crystal  symmetry  case  method  remark  result
amorphous Ge37Se36.7Te14.3Sb6Si6  -  -  a learned potential  -  ρ_mass 4.715 g/cm³; atom density 34.181 atoms/nm³; ⟨r⟩ 2.997
Ca2GeLaN  P4/mmm  -  r²SCAN  -  mass per unit volume 4.39 g/cm³; decomposition energy ΔEd (compound minus competing phases) -26 meV atom⁻¹; cohesive energy (E_coh) 4.43 eV per atom; density of states at the Fermi energy 0.02 per eV per atom
amorphous MgO/Al2O3-doped SiO2 (12.4 mol% MgO and 3.1 mol% Al2O3)  -  -  r²SCAN+rVV10  a learned potential made the glass  mass density ρm 2.331 g/cm³; modulus of elasticity in tension 73.9 GPa; ⟨CN_cation⟩ 4.06; mean bond length 1.683 angstrom; formation energy -2.96 eV per atom
amorphous Se47Sb40S13  -  -  r²SCAN+rVV10  a learned potential made the glass  dens. 5.01 g/cm³
S3SbSc  P21/m  -  r²SCAN+rVV10  -  mass per unit volume 3.76 g/cm³; decomposition energy ΔEd (compound minus competing phases) 48 meV atom⁻¹; cohesive energy (E_coh) 4.47 eV per atom
CeS4Tl5  C2/m  -  r²SCAN  -  mass per unit volume 7.00 g/cm³; decomposition energy ΔEd (compound minus competing phases) 14 meV atom⁻¹; cohesive energy (E_coh) 3.56 eV per atom
Cs3YF6  I4/mmm  -  r²SCAN  -  mass per unit volume 3.95 g/cm³
Na4O5W  P-1  -  r²SCAN  -  mass per unit volume 4.98 g/cm³; decomposition energy ΔEd (compound minus competing phases) -131 meV atom⁻¹; cohesive energy (E_coh) 4.82 eV per atom
FeN  P42/mnm  -  r²SCAN  -  mass per unit volume 5.01 g/cm³; decomposition energy ΔEd (compound minus competing phases) 59 meV atom⁻¹; cohesive energy (E_coh) 4.82 eV per atom
Nb6O29Sr14  P1  -  r²SCAN+rVV10  -  mass per unit volume 5.21 g/cm³; decomposition energy ΔEd (compound minus competing phases) 24 meV atom⁻¹; cohesive energy (E_coh) 6.27 eV per atom
As6CaCo3FeNaTi2W2  Pm  -  r²SCAN  -  mass per unit volume 7.28 g/cm³; decomposition energy ΔEd (compound minus competing phases) 46 meV atom⁻¹; cohesive energy (E_coh) 4.60 eV per atom
HfP4Sc3Ti4  I4mm  -  r²SCAN  -  mass per unit volume 5.302 g/cm³; average nearest-neighbor distance ⟨dNN⟩ 2.645 angstrom; a-axis lattice constant 5.256 angstrom; c lattice constant 14.25 angstrom; Sc–neighbour distance averaged over the 5 closest atoms 2.731 angstrom; Hf–neighbour distance averaged over the 5 closest atoms 2.726 angstrom
amorphous Ta76Ti24  -  -  r²SCAN  a learned potential made the glass; some cells are partly ordered  dens. 13.5 g/cm³
amorphous Fe78P17W5  -  -  r²SCAN  a learned potential made the glass  mass density ρm 8.046 g/cm³; ⟨CN⟩ 12.443; mean bond length 2.586 angstrom; formation energy -0.032 eV per atom
amorphous Ta2O5-Al2O3 (molar ratio 62:38)  -  -  r²SCAN+rVV10  a learned potential made the glass  mass density ρm 6.401 g/cm³; modulus of elasticity in tension 105 GPa; ⟨CN_cation⟩ 5.22; mean bond length 1.906 angstrom; formation energy -3.08 eV per atom
Cd9Cs8Te15  Cm  -  r²SCAN+rVV10  -  mass per unit volume 5.28 g/cm³; decomposition energy ΔEd (compound minus competing phases) 34 meV atom⁻¹; cohesive energy (E_coh) 2.59 eV per atom
NbPd2Se5Y  P1  -  r²SCAN+rVV10  -  mass per unit volume 6.41 g/cm³; decomposition energy ΔEd (compound minus competing phases) 81 meV atom⁻¹; cohesive energy (E_coh) 4.74 eV per atom; density of states at the Fermi energy 0.19 per eV per atom
SrNiO2  Cmcm  no spin  r²SCAN  -  mass per unit volume 5.35 g/cm³; cohesive energy (E_coh) 5.11 eV per atom
BaPd  P63/mmc  -  GGA-PBEsol  -  mass per unit volume 6.83 g/cm³; density of states at the Fermi energy 0.22 per eV per atom
ScNi4Cu  F-43m  -  r²SCAN  -  mass per unit volume 7.75 g/cm³; decomposition energy ΔEd (compound minus competing phases) 0 meV atom⁻¹; cohesive energy (E_coh) 4.70 eV per atom; density of states at the Fermi energy 0.96 per eV per atom
Gd12Ga4O23  Pm  -  r²SCAN  -  mass per unit volume 7.58 g/cm³; decomposition energy ΔEd (compound minus competing phases) 32 meV atom⁻¹; cohesive energy (E_coh) 6.51 eV per atom
MgBi2  R-3m  -  r²SCAN+rVV10  -  mass per unit volume 7.95 g/cm³; decomposition energy ΔEd (compound minus competing phases) 101 meV atom⁻¹; cohesive energy (E_coh) 2.36 eV per atom; density of states at the Fermi energy 0.11 per eV per atom
antiperovskite BiCa3N  Pm-3m  -  r²SCAN  -  mass per unit volume 4.90 g/cm³; decomposition energy ΔEd (compound minus competing phases) -124 meV atom⁻¹; cohesive energy (E_coh) 3.89 eV per atom
Ca3Sb  I4/mmm  -  r²SCAN  -  mass per unit volume 2.85 g/cm³; decomposition energy ΔEd (compound minus competing phases) 58 meV atom⁻¹; cohesive energy (E_coh) 2.94 eV per atom; density of states at the Fermi energy 0.23 per eV per atom
F2Ge4S7  C2  -  r²SCAN+rVV10  -  mass per unit volume 3.14 g/cm³; cohesive energy (E_coh) 3.84 eV per atom
amorphous HfO2-Al2O3-ZrO2 (molar ratio 61.9:19:19)  -  -  r²SCAN+rVV10  a learned potential made the glass  dens. 7.11 g/cm³
AlBa3HO4  Pnma  -  r²SCAN+rVV10  -  mass per unit volume 5.46 g/cm³; decomposition energy ΔEd (compound minus competing phases) -57 meV atom⁻¹; cohesive energy (E_coh) 5.44 eV per atom
ordered NiHf0.5Zr0.5S3  P3m1  -  r²SCAN+rVV10  -  mass per unit volume 5.16 g/cm³; decomposition energy ΔEd (compound minus competing phases) 76 meV atom⁻¹; cohesive energy (E_coh) 5.30 eV per atom; density of states at the Fermi energy 0.26 per eV per atom
IrSiZr  Pnma  -  r²SCAN  -  mass per unit volume 10.75 g/cm³; decomposition energy ΔEd (compound minus competing phases) -117 meV atom⁻¹; cohesive energy (E_coh) 7.03 eV per atom; density of states at the Fermi energy 0.57 per eV per atom
amorphous Al0.76Si0.24O1.18N0.29  -  -  r²SCAN+rVV10  a learned potential made the glass  mass density ρm 3.022 g/cm³; modulus of elasticity in tension 158.960 GPa; ⟨CN_cation⟩ 4.376; mean bond length 1.797 angstrom; formation energy -2.746 eV per atom
Ta2W2S7Te  P3m1  -  r²SCAN+D3(BJ)  -  mass per unit volume 7.737 g/cm³; average nearest-neighbor distance ⟨dNN⟩ 2.465 angstrom; a-axis lattice constant 3.258 angstrom; average Ta-site bond length (first coordination sphere) 2.438 angstrom
ordered Na0.5Li2.5MgV4B9F  P3m1  -  r²SCAN  -  mass per unit volume 3.44 g/cm³; decomposition energy ΔEd (compound minus competing phases) 23 meV atom⁻¹; cohesive energy (E_coh) 5.41 eV per atom; density of states at the Fermi energy 0.32 per eV per atom